{"compound": "Ti₄Nb₄Mo", "space_group": "I4/mmm, No. 139", "method": "r²SCAN", "ρλ figure of merit along the worst transport axis [×10⁻¹⁶ Ω m²]": 16.1}